Calculated properties

r²SCAN gives trigonal MoSiGe in P3_212 ((0001) plane strained biaxially by +1.5%, remaining dimensions unchanged) a total energy per atom referenced to zero strain of 8.425 meV/atom and an average in-plane normal stress (+ tensile, − compressive) of 6.096 GPa.
r²SCAN gives monoclinic Ti4CrSe8 in C2/m a 3d orbital population per Cr atom (occupied states) of 4.8, a DOS-weighted average of E − EF over occupied Cr 3d states of -2.35 eV, a 3d orbital population per Ti atom (occupied states) of 2.7, a DOS-weighted average of E − EF over occupied Ti 3d states of -2.92 eV, a 4p orbital population per Se atom (occupied states) of 4.6 and a DOS-weighted average of E − EF over occupied Se 4p states of -3.56 eV.
r²SCAN gives orthorhombic SnAl3Au4 in Pmm2 a N(EF) with SOC of 0.26 per eV per atom.
r2SCAN+rVV10 with HSE06 band edges predicts that P-3m1 PtSe2(0001) on Fm-3m KH(110) (remark: this method failed a lab check: a barrier's change between two metals on one substrate) has an n-type Schottky barrier of 3.66 eV and a p-type Schottky barrier of 0.842 eV.
r²SCAN predicts that monoclinic PtPd3Ca6 in P2_1/m has a Ca 3d contribution to N(EF) in states per eV per Ca atom of 0.30, a Pd 4d contribution to N(EF) in states per eV per Pd atom of 0.071 and a Pt 5d contribution to N(EF) in states per eV per Pt atom of 0.093.
HSE predicts that tetragonal ordered Ga0.5Al0.5Sb in P-4m2 has a calculated band gap of 1.05 eV.
sX-LDA gives B3 BeS a calculated band gap of 3.57 eV. As measured, it has a band gap of 5.5 eV.
HSE gives GaAlNSb in Cc a volume per atom of 17.8 Å³ per atom.